DFT results

When P42/ncm AuI(001) on F-43m AlSb(110), fit 2 is calculated with r2SCAN+rVV10 with HSE06 band edges, the barrier height for holes going from the film to the substrate is -0.281 eV and the barrier height for electrons going from the substrate to the film is 0.267 eV.
When rhombohedral Bi<sub>2</sub>Se<sub>3</sub> (0001)/rock-salt MgO (100) is calculated with r2SCAN+rVV10 with HSE06 band edges, the barrier height for holes going from the film to the substrate is 0.81 eV.
When F-43m TmNiSb(110) on R3c BiAlO3(11-20) is calculated with r2SCAN+rVV10 with HSE06 band edges (remark: 4f levels left out), the barrier height for holes going from the film to the substrate is 3.33 eV and the barrier height for electrons going from the substrate to the film is 0.0299 eV.
When SiO<sub>2</sub> (100) [I-42d]/rhombohedral KTbS<sub>2</sub> (10-14) is calculated with r2SCAN+rVV10 with HSE06 band edges (remark: 4f levels left out), the barrier height for holes going from the film to the substrate is -2.36 eV and the barrier height for electrons going from the substrate to the film is 2.33 eV.
We ran HSE on cubic CuI (110)/cubic InAs (110), coincidence cell 2 (remark: this method missed its lab check) and found that its barrier height for holes going from the film to the substrate is 0.09 eV and its barrier height for electrons going from the substrate to the film is 2.35 eV.
We ran r2SCAN+rVV10 with HSE06 band edges on BaNiO3(11-20) with an AlF3(01-12) overlayer, fit 2 and found that its barrier height for holes going from the film to the substrate is -3.25 eV and its barrier height for electrons going from the substrate to the film is 4.30 eV.
When Pmc21 InGaN2(100) [wurtzite (11-20)] on F-43m ZnS(110) is calculated with r2SCAN+rVV10 with HSE06 band edges, the barrier height for holes going from the film to the substrate is 0.0884 eV and the barrier height for electrons going from the substrate to the film is -1.72 eV.
We ran r2SCAN+rVV10 with HSE06 band edges on tetragonal AgInSe<sub>2</sub> (101)/P-AuBr (001) and found that its barrier height for holes going from the film to the substrate is 0.09 eV and its barrier height for electrons going from the substrate to the film is -1.53 eV.
We ran r2SCAN+rVV10 with HSE06 band edges on trigonal GeO<sub>2</sub> (10-11)/rhombohedral BaTiF<sub>6</sub> (01-12) and found that its barrier height for holes going from the film to the substrate is 1.64 eV and its barrier height for electrons going from the substrate to the film is 0.43 eV.
We ran r2SCAN+rVV10 with HSE06 band edges on trigonal Ge<sub>2</sub>Sb<sub>2</sub>Te<sub>5</sub> (0001)/orthorhombic NaAlF<sub>4</sub> (010) and found that its barrier height for holes going from the film to the substrate is 5.30 eV and its barrier height for electrons going from the substrate to the film is -3.66 eV.
We ran r2SCAN+rVV10 with HSE06 band edges on GaSe (0001) [P6<sub>3</sub>/mmc]/rhombohedral Al<sub>2</sub>O<sub>3</sub> (0001) and found that its barrier height for holes going from the film to the substrate is 1.81 eV and its barrier height for electrons going from the substrate to the film is -4.60 eV.
We ran r2SCAN+rVV10 with HSE06 band edges on cubic NaF (100)/cubic Sc<sub>2</sub>O<sub>3</sub> (100), coincidence cell 2 and found that its barrier height for holes going from the film to the substrate is -3.01 eV and its barrier height for electrons going from the substrate to the film is 0.139 eV.
When orthorhombic SrSnO<sub>3</sub> (010)/perovskite CaSnO<sub>3</sub> (010) is calculated with r2SCAN+rVV10 with HSE06 band edges, the barrier height for holes going from the film to the substrate is 0.254 eV and the barrier height for electrons going from the substrate to the film is -0.381 eV.
We ran r2SCAN+rVV10 with HSE06 band edges on cubic InSb (111)A/palmierite-type Sr<sub>3</sub>V<sub>2</sub>O<sub>8</sub> (0001) and found that its barrier height for holes going from the film to the substrate is 3.27 eV and its barrier height for electrons going from the substrate to the film is -1.87 eV.
We ran r2SCAN+rVV10 with HSE06 band edges on cubic CaO (100)/layered LiNbO<sub>2</sub> (0001) and found that its barrier height for holes going from the film to the substrate is -2.85 eV and its barrier height for electrons going from the substrate to the film is 0.100 eV.
We ran r2SCAN+rVV10 with HSE06 band edges on monoclinic Bi<sub>2</sub>In<sub>4</sub>S<sub>9</sub> (101)/rhombohedral KTbS<sub>2</sub> (0001) (remark: 4f levels left out) and found that its barrier height for holes going from the film to the substrate is -0.93 eV and its barrier height for electrons going from the substrate to the film is -1.77 eV.
When InSe (0001) [P6<sub>3</sub>/mmc]/trigonal La<sub>2</sub>O<sub>2</sub>Se (0001) is calculated with r2SCAN+rVV10 with HSE06 band edges, the barrier height for holes going from the film to the substrate is -1.02 eV and the barrier height for electrons going from the substrate to the film is -3.16 eV.
When tetragonal AgAlSe<sub>2</sub> (103)/chalcopyrite CuAlTe<sub>2</sub> (103), coincidence cell 3 is calculated with r2SCAN+rVV10 with dielectric-dependent hybrid r2SCAN band edges (remark: not checked against measurements), the barrier height for holes going from the film to the substrate is -1.22 eV and the barrier height for electrons going from the substrate to the film is -0.67 eV.
We ran r2SCAN+rVV10 with HSE06 band edges on pyrochlore Ca<sub>2</sub>Ta<sub>2</sub>O<sub>7</sub> (100)/kesterite Cu<sub>2</sub>ZnSnS<sub>4</sub> (001) and found that its barrier height for holes going from the film to the substrate is -1.33 eV and its barrier height for electrons going from the substrate to the film is 1.06 eV.
We ran r2SCAN+rVV10 with HSE06 band edges on triclinic In<sub>4</sub>Sn<sub>3</sub>O<sub>12</sub> (01-1)/TiO<sub>2</sub> (110) [P4<sub>2</sub>/mnm] and found that its barrier height for holes going from the film to the substrate is -0.269 eV and its barrier height for electrons going from the substrate to the film is -0.864 eV.
We ran r2SCAN+rVV10 with HSE06 band edges on P63mc MgTe(11-20) on Imma MgB7(011) and found that its barrier height for holes going from the film to the substrate is -0.727 eV and its barrier height for electrons going from the substrate to the film is 0.233 eV.
When rock-salt KF (100)/orthorhombic Sb<sub>2</sub>S<sub>3</sub> (100) is calculated with r2SCAN+rVV10 with HSE06 band edges, the barrier height for holes going from the film to the substrate is -2.51 eV and the barrier height for electrons going from the substrate to the film is 4.11 eV.
We ran r2SCAN+rVV10 with HSE06 band edges on P63/mmc WSe2(0001) on F-43m CuI(110) and found that its barrier height for holes going from the film to the substrate is 0.48 eV and its barrier height for electrons going from the substrate to the film is -0.66 eV.
When zinc-blende BeTe (110)/orthorhombic GeSe (100) is calculated with r2SCAN+rVV10 with HSE06 band edges, the barrier height for holes going from the film to the substrate is -0.662 eV and the barrier height for electrons going from the substrate to the film is 0.390 eV.